r²SCAN and r²SCAN+rVV10 predicts that orthorhombic Sr2SiSe4 (#40) has a refractive index for light polarized along the a axis of 2.261, a refractive index for light polarized along the b axis of 2.223 and a refractive index for polarisation parallel to the c-axis of 2.286.
r²SCAN and r²SCAN+rVV10 gives rhombohedral Bi3InSe6 (#160) an ordinary index of refraction no (E ⊥ c) of 3.944 and a refractive index for polarisation parallel to the c-axis of 3.247.
DFT-r2SCAN gives La2Zr2O7 (Cmc21) a refractive index for light polarized along the a axis of 2.131, a refractive index for light polarized along the b axis of 2.084 and a refractive index for polarisation parallel to the c-axis of 2.087.
DFT-r2SCAN gives ZnGeO3 (Amm2) a refractive index for light polarized along the a axis of 1.820, a refractive index for light polarized along the b axis of 1.800 and a refractive index for polarisation parallel to the c-axis of 1.663.
DFT-r2SCAN gives rhombohedral Mg2AlVO6 (#146) an ordinary index of refraction no (E ⊥ c) of 2.214 and a refractive index for polarisation parallel to the c-axis of 2.209.
DFT-r2SCAN predicts that tetragonal AgZn2AlS4 (#121) has an ordinary index of refraction no (E ⊥ c) of 2.335 and a refractive index for polarisation parallel to the c-axis of 2.304.
r²SCAN and r²SCAN+rVV10 gives trigonal CaMg2SbAs (#156) an ordinary index of refraction no (E ⊥ c) of 2.877 and a refractive index for polarisation parallel to the c-axis of 2.945.
r²SCAN and r²SCAN+rVV10 predicts that hexagonal W2MoTe6 (#187) has an ordinary index of refraction no (E ⊥ c) of 4.167 and a refractive index for polarisation parallel to the c-axis of 2.608.
DFT-r2SCAN predicts that hexagonal Y3CuSiS7 (#173) has an ordinary index of refraction no (E ⊥ c) of 2.635 and a refractive index for polarisation parallel to the c-axis of 2.575.
Experiment gives GeS2 (Fdd2) a refractive index of 2.3 (orthorhombic, single crystal, greatest principal value, yellow light). DFT-r2SCAN gives low-temperature GeS2 (#43) a refractive index for light polarized along the a axis of 2.235, a refractive index for light polarized along the b axis of 2.278 and a refractive index for polarisation parallel to the c-axis of 2.081.
DFT-r2SCAN gives SrCu2GeSe4 (Ama2) a refractive index for light polarized along the a axis of 2.923, a refractive index for light polarized along the b axis of 2.685 and a refractive index for polarisation parallel to the c-axis of 2.988.
DFT-r2SCAN predicts that hexagonal Mo2SeS3 (#187) has an ordinary index of refraction no (E ⊥ c) of 3.893 and a refractive index for polarisation parallel to the c-axis of 2.463.
DFT-r2SCAN predicts that Ca2W3O8 (Cm) has an index of refraction (polarization at polar angle 73° from z, azimuth 0° from x) of 1.953, an index of refraction (polarization at polar angle 17° from z, azimuth 180° from x) of 2.522 and a refractive index for light polarized along the b axis of 2.634.
r²SCAN and r²SCAN+rVV10 gives Janus SnSeS (P3m1) an ordinary index of refraction no (E ⊥ c) of 2.959 and a refractive index for polarisation parallel to the c-axis of 2.487.
DFT-r2SCAN gives ZnAl2Te4 (I-4) an ordinary index of refraction no (E ⊥ c) of 2.716 and a refractive index for polarisation parallel to the c-axis of 2.722.
DFT-r2SCAN gives monoclinic Cd2Ge2AsP3 (#5) an index of refraction (polarization at polar angle 37° from z, azimuth 180° from x) of 3.382, a refractive index for light polarized along the b axis of 3.384 and an index of refraction (polarization at polar angle 53° from z, azimuth 0° from x) of 3.426.
DFT-r2SCAN gives triclinic Ag2AlAsS4 (#1) an index of refraction (polarization at polar angle 80° from z, azimuth 174° from x) of 2.494, an index of refraction (polarization at polar angle 82° from z, azimuth 83° from x) of 2.599 and an index of refraction (polarization at polar angle 12° from z, azimuth −45° from x) of 2.641.
r²SCAN and r²SCAN+rVV10 gives Ag2HgI4 (I-4) an ordinary index of refraction no (E ⊥ c) of 2.290 and a refractive index for polarisation parallel to the c-axis of 2.284.
DFT-r2SCAN gives BiTeI (P3m1) an ordinary index of refraction no (E ⊥ c) of 3.471 and a refractive index for polarisation parallel to the c-axis of 2.709.
DFT-r2SCAN gives SrSn3O4 (P-62c) an ordinary index of refraction no (E ⊥ c) of 2.371 and a refractive index for polarisation parallel to the c-axis of 2.464.
DFT-r2SCAN gives tetragonal ZnBeS2 (#122) an ordinary index of refraction no (E ⊥ c) of 2.298 and a refractive index for polarisation parallel to the c-axis of 2.267.
In experiments on In2S3 (γ, P-3m1), the refractive index is 3.06 (300 K, As-doped). r²SCAN and r²SCAN+rVV10 predicts that monoclinic In2S3 (#8) has an index of refraction (polarization at polar angle 1° from z, azimuth 180° from x) of 2.467, a refractive index for light polarized along the a axis of 2.675 and a refractive index for light polarized along the b axis of 2.704.
DFT-r2SCAN gives orthorhombic CdBeS2 (#33) a refractive index for light polarized along the a axis of 2.267, a refractive index for light polarized along the b axis of 2.325 and a refractive index for polarisation parallel to the c-axis of 2.322.
DFT-r2SCAN gives rhombohedral TlBe2(BO3)F2 (#155) an ordinary index of refraction no (E ⊥ c) of 1.651 and a refractive index for polarisation parallel to the c-axis of 1.598.
r²SCAN and r²SCAN+rVV10 predicts that tetragonal CuInSiSe4 (#82) has an ordinary index of refraction no (E ⊥ c) of 2.756 and a refractive index for polarisation parallel to the c-axis of 2.738.
Experiment gives MoO3 (Pnma) a refractive index of 2.3. DFT-r2SCAN gives orthorhombic MoO3 (#33) a refractive index for light polarized along the a axis of 2.087, a refractive index for light polarized along the b axis of 2.219 and a refractive index for polarisation parallel to the c-axis of 2.573.
DFT-r2SCAN gives orthorhombic Sr2MgZrS5 (#36) a refractive index for light polarized along the a axis of 2.457, a refractive index for light polarized along the b axis of 2.408 and a refractive index for polarisation parallel to the c-axis of 2.229.